Computed values

| compound | space group | case | method | remark | result |
|---|---|---|---|---|---|
| Cs₄IrO₅ | I4 | - | DFT (r2SCAN) | - | maximum spin moment within an atomic sphere 1.02 μ_B |
| RbCuCl₃ (rubidium copper trichloride) | P6₃/mmc | - | r2SCAN+rVV10 | - | nearest-neighbour Cu–Cl distance 2.42 Å; nearest-neighbour Rb–Cl distance 3.43 Å |
| MoNbW₈ | P-1 | (001) in-plane biaxial strain of -1.5% | PET-OMAD-S (machine-learned potential) | without LO-TO splitting | top zone-centre optical mode 253 1/cm |
| Fe₂Mn₃O₂₄P₆Sb | P1 | - | hybrid DFT (HSE06) | - | calculated minimum direct band gap 1.67 eV; bandgap calculated with spin–orbit coupling (SOC) 1.67 eV |
| R-3 NiTiO3(0001) on R-3m GeSb2Te4(0001) | - | - | r2SCAN+rVV10 with HSE06 band edges | - | barrier height for holes going from the film to the substrate -1.31 eV |
| BaN₂Zr | P4/nmm | - | strained cells' levels (r2SCAN, without spin-orbit coupling) | - | deformation potential E_def of the valence band 2.1 eV |
| SrBiS2Cl | C2/m | on the lattice of CaBiS2Cl | hybrid DFT (HSE06) | - | calculated bandgap 2.76 eV |
| Th2S3-type Ti2O3 | Pnma | - | hybrid DFT (HSE06) | - | calculated minimum direct band gap 1.44 eV |
| Ca₂Cl₈MnSn | P2/m | - | hybrid DFT (HSE06) | - | calculated bandgap 4.15 eV |
| Li2AgSn2 | I41/amd | - | DFT (r2SCAN) | - | average partial charge on lithium by Bader partitioning 0.87 e; average partial charge on silver by Bader partitioning -0.78 e; average partial charge on tin by Bader partitioning -0.48 e |
| Br₆CsMgTi | C2 | - | r2SCAN+U+rVV10 | - | average partial charge on cesium by Bader partitioning 0.88 e; average partial charge on magnesium by Bader partitioning 1.71 e; average partial charge on titanium by Bader partitioning 1.82 e; average partial charge on bromine by Bader partitioning -0.74 e |
| CsRbH2Cl4 | I422 | - | PET-OMat-S (machine-learned potential) | - | polycrystalline shear modulus in the Voigt-Reuss-Hill approximation 5.15 GPa; E_Hill 13.33 GPa; c11 17.66 GPa; c12 10.71 GPa; c13 6.37 GPa; c33 16.38 GPa |